Calculated properties

Ru5Mn3 (I4/mmm) by LDA (remark: not the ground state) => total spin moment 2.04 μB per formula unit
Sn₃PtS₈ (P-3m1, No. 164) by HSE06+D3 => total spin moment 0.00 μB per formula unit
KCr2RuO6 (C2221) by r2SCAN (remark: the magnetic order is undecided) => total spin moment 3.0 μB per formula unit
Rh₂MnSO₈ (P2/m, No. 10) by PBEsol (remark: another spin order may be lower) => total spin moment 1.20 μB per formula unit
InAu₃Cs₂ (Pmma, No. 51) by PBE => total spin moment 0.00 μB per formula unit
barium cobalt vanadate (R-3, No. 148) by r²SCAN+U => total spin moment 0.00 μB per formula unit
Bi₂MnP₂I₂ (R-3m, No. 166) by LDA (remark: another spin order may be lower) => total spin moment 4.61 μB per formula unit
GaS (R3m) by r²SCAN+D4 => total spin moment 0.00 μB per formula unit
perovskite potassium nickel trifluoride (Pm-3m, No. 221) by r²SCAN+U => total spin moment 0.00 μB per formula unit
NdB₂C (Pbam, No. 55) by r2SCAN (remark: 4f moments left out) => total spin moment 0.00 μB per formula unit
Cu2GaSiPS3 (Pmn21) by r2SCAN => total spin moment 0.00 μB per formula unit
Mo4AlS8 (F-43m) by HSEsol => total spin moment 0.99 μB per formula unit
Al₂PtPdEu (P4/nmm, No. 129) by r2SCAN => total spin moment 0.00 μB per formula unit
WFeCa₂O₆ (P-1, No. 2) by r²SCAN+U => total spin moment 0.00 μB per formula unit
Zn₂KF₅ (Cmmm, No. 65) by r2SCAN => total spin moment 0.00 μB per formula unit
Ca2CuCoN2 (Pmmm) by r2SCAN => total spin moment 0.00 μB per formula unit
LiNbSe2 (P63/mmc) by HSEsol => total spin moment 0.00 μB per formula unit
SnSr₃H₂ (Cmcm, No. 63) by r²SCANh => total spin moment 0.00 μB per formula unit
PuLiCsBr₆ (P-31c, No. 163) by r²SCAN+rVV10 => total spin moment 4.00 μB per formula unit
ZrTiMoO6 (Cm) by HSE06 (remark: another spin order may be lower) => total spin moment 2.00 μB per formula unit
iron(II) tantalate (P4₂/mnm, No. 136) by r2SCAN (remark: the magnetic order is undecided) => total spin moment 4.00 μB per formula unit
lutetium oxyselenide (P-3m1, No. 164) by PBE => total spin moment 0.00 μB per formula unit
NiPt₂Fe₃ (C2/m, No. 12) by GAM => total spin moment 10.22 μB per formula unit
Cu2Ti3V(PO4)6 (P1) by r²SCANh (remark: the magnetic order is undecided) => total spin moment 1.00 μB per formula unit
Ni₃Pd (P4/mmm, No. 123) by PBEsol => total spin moment 2.11 μB per formula unit
Mg₂EuSi₂ (I4/mmm, No. 139) by r2SCAN => total spin moment 7.19 μB per formula unit
FeAl₃La₄C₄N₄ (I-42m, No. 121) by r2SCAN (remark: another spin order may be lower) => total spin moment 1.66 μB per formula unit
Cu2ZrGeS4 (C2/m) by r2SCAN => total spin moment 0.00 μB per formula unit
Fe₃S₂Br₅ (Imm2, No. 44) by r²SCAN+U+rVV10 => total spin moment 0.00 μB per formula unit
Pt₅Co₃Ti (Imm2, No. 44) by PBEsol (remark: another spin order may be lower) => total spin moment 5.19 μB per formula unit
Ti₄Sr₄O₁₁ (Amm2, No. 38) by LDA => total spin moment 0.00 μB per formula unit
Ru₃La₂Ge₅ (Ibam, No. 72) by r2SCAN => total spin moment 0.00 μB per formula unit